Mn9Co4Ga11 [C2/m] was studied in r²SCAN, where its heat of formation equals -0.1 eV atom⁻¹.